trigonal Cs2Ce2TeS3 in P3m1 by r²SCAN+rVV10 => 300 K effective density of valence-band states N_V 1.1e+21 cm^-3, spacing between the uppermost valence band and the next one of like spin 0.15 eV, energy offset to the valence-band maximum of the other spin channel 0.97 eV
CaLa2TiO6 in R-3 by r2SCAN => 5d-projected electron count per La site in the occupied bands 1.2, occupied La 5d band centre relative to the VBM -2.21 eV, 4f-projected electron count per La site in the occupied bands 0.2, occupied La 4f band centre relative to the VBM -1.36 eV, 3d-projected electron count per Ti site in the occupied bands 1.9, occupied Ti 3d band centre relative to the VBM -2.74 eV
URuB4 in Cmmm, +1% uniaxial strain along [001] by r2SCAN => electronic DOS in a window of about ±0.4 eV centered on the Fermi energy 0.843 states/eV per atom, total energy per atom referenced to zero strain 1.202 meV atom⁻¹, uniaxial normal stress (compression negative) 3.531 GPa
monoclinic CuAlTeSe in Cc by HSE06 => calculated band gap 2.2 eV
triclinic RuMo2Se4 in P1 by r2SCAN => avg. Bader charge (Ru) 0.26 e, avg. Bader charge (Mo) 0.97 e, avg. Bader charge (Se) -0.55 e
monoclinic AsS2 in P2_1, P(S) center, 2a (0.4, 0.82, 0.25) by r²SCAN+rVV10 with HSE06 band edges (remark: further charges may be stable) => zero-phonon line (ZPL) for electron capture at q = 0 1.37 eV, relaxation energy E_rel (electron capture, initial charge 0) 0.60 eV, avg. phonon energy (e⁻ capture at q = 0) 21 meV, lower-bound estimate of the Huang–Rhys parameter S for electron trapping in charge state 0 28.7, classical nonradiative multiphonon (NMP) barrier for electron capture in charge state 0 0.25 eV, emission maximum assuming radiative electron capture by a center of charge 0 0.77 eV
monoclinic LiTl2CrBr6 in P2_1/c by r²SCAN+U+rVV10 => mean Bader atomic volume of lithium 3.9 Å3, mean Bader atomic volume of thallium 30.3 Å3, mean Bader atomic volume of chromium 10.1 Å3, mean Bader atomic volume of bromine 33.1 Å3
tetragonal dimanganese boride in I4/mcm by PBEsol+DMFT => highest long-lived on-site d-electron moment in the paramagnetic (PM) phase 0.354 μ_B, largest instantaneous d-shell magnetic moment 1.973 μ_B, quasiparticle mass enhancement 1/Z 1.461
diamond cubic Si in Fd-3m by PBE0 => bulk modulus K 99 GPa; vs experiment: bulk modulus = 99 GPa (diamond)
cubic Ni2ZnGe in Fm-3m by PBEsol => volume per atom 12 Å3/atom
Sr5ZnO6 in C2/m by PBEsol => θ_D from elastic constants 395.3 K
orthorhombic Sc7Te in Cmcm by r2SCAN => d_NN(Sc–Te) 2.94 Å, distance between nearest scandium atoms 3.09 Å
CoCuAl3 in R3m by r2SCAN => electronic DOS in a window of about ±0.4 eV centered on the Fermi energy 0.437 states/eV per atom, degree of spin polarisation around E_F -27.21 %, largest atomic spin magnetic moment 1.716 μ_B
Bi2Te2Se (0001) covered by Bi2Se3 (0001) by r²SCAN+rVV10 => W_sep 0.31 J/m², d_min (film–substrate) 3.72 Å
tetragonal GaAl4N5 in I4/m by PBEsol => E_f -1.1 eV/atom
hexagonal TaZnNi in P6_3/mmc by SCAN+rVV10 => E_f -0.2 eV/atom